DFT results

Compound	Symmetry	Method	Result
Cu2YBaGe2	P-3m1	PET-OMat-S (machine-learned potential)	unit-cell volume 135.0 Å³; number of atoms in the cell 6
Co2MgO3	P4/mmm	r2SCAN+U	unit-cell volume 229.2 Å³; number of formula units Z 4; volume per atom 9.550 Å³
CuZn2As2O8	P-1	PET-OMat-S+D3(BJ) (machine-learned potential)	unit-cell volume (Z = 1) 159.0 Å³
PdNi	R-3m	SevenNet-0 (machine-learned potential)	unit-cell volume (hexagonal axes) 80.65 Å³; number of formula units Z 3
B2 TiRh	-	DFT (PBEsol)	unit-cell volume (2 atoms) 29.11 Å³
TaZrNb2W2	Pmma	DFT-LDA	unit-cell volume 213.6 Å³; number of formula units Z 2
D019 SnNi3	-	HSEsol+SOC	unit-cell volume (8 atoms) 96.73 Å³
AuPd2Y5	I4/mcm	r2SCAN meta-GGA	unit-cell volume 796.5 Å³; number of formula units Z 4